r2SCAN run on Y4PdPt5 (C2/m) finished: ρ × λ (worst axis) = 23.5 ×10⁻¹⁶ Ω m²
r2SCAN run on Ti3PtGa2 (P4/mmm) finished: ρ × λ (worst axis) = 32.0 ×10⁻¹⁶ Ω m²
r2SCAN run on PdPt2Cu2 (Cmmm) finished: ρ × λ (worst axis) = 13.4 ×10⁻¹⁶ Ω m²
r2SCAN run on La3Rh3Ga8 (C2/m) finished: ρ × λ (worst axis) = 60.6 ×10⁻¹⁶ Ω m²
r2SCAN run on MgPd5Al2 (Pbam) finished: ρ × λ (worst axis) = 26.6 ×10⁻¹⁶ Ω m²
r2SCAN run on VCrPd6 (P4/mmm) finished: ρ × λ (worst axis) = 16.6 ×10⁻¹⁶ Ω m²
r2SCAN run on PdCu6Au (P4/mmm) finished: ρ × λ (worst axis) = 11.9 ×10⁻¹⁶ Ω m²
r²SCAN+rVV10 run on NiSeCl (Pmmn) finished: ρ × λ (worst axis) = 61.0 ×10⁻¹⁶ Ω m²
r2SCAN run on LaY3Ga4 (P4/mmm) finished: ρ × λ (worst axis) = 20.8 ×10⁻¹⁶ Ω m²
r²SCAN+U run on Ag3PuCl2F6 (C2/m) finished: ρ × λ (worst axis) = 627 ×10⁻¹⁶ Ω m², spin polarization of the current = 44 %
r2SCAN run on Mn2Ga5 (P4/mbm) finished: ρ × λ (worst axis) = 24.2 ×10⁻¹⁶ Ω m², spin polarization of the current = 40 %
r2SCAN run on BaZnSi (Pmmm) finished: ρ × λ (worst axis) = 59.5 ×10⁻¹⁶ Ω m²
r2SCAN run on Ca2AgAu3Ga4 (P-4m2) finished: ρ × λ (worst axis) = 34.1 ×10⁻¹⁶ Ω m²
r2SCAN run on YPt5Ge2 (Immm) finished: ρ × λ (worst axis) = 22.7 ×10⁻¹⁶ Ω m²
r2SCAN run on Rh3Bi2S2 (R-3m) finished: ρ × λ (worst axis) = 25.7 ×10⁻¹⁶ Ω m²
r2SCAN run on Zr2Pd3 (I4/mmm) finished: ρ × λ (worst axis) = 19.0 ×10⁻¹⁶ Ω m²